Task: estimate the r²SCAN result for SrGeO4H2 (space group I-42d).
Answer: Vzz(H) 0.29 ×10²¹ V/m², EFG asymmetry parameter η at the H site 0.32, absolute value of eQV_zz/h at the hydrogen nucleus 0.020 MHz and highest nuclear quadrupole resonance frequency of hydrogen 0.017 MHz

Task: estimate the r²SCAN result for the (0001) SrBi2O6 surface (space group P63/mcm) (terminated by half a plane of Sr, with 3 O beneath).
Answer: vertical relaxation of surface strontium (negative towards the centre of the slab) -0.56 Å

Q: What does r²SCAN give for FeCoRh4Ga2 (space group P4/mmm)?
A: The shear modulus is 103 GPa, the Young's modulus E is 267 GPa, the Poisson's ratio (μ) is 0.30, the ρ is 10.4 g/cc, the bulk modulus is 219 GPa and the A^U is 0.20.

Q: What does HSE give for the (110) Ba3Zn4Ge2 surface (space group C2/m) (12.4 Å film)?
A: The theoretical electronic band gap is 0.00 eV.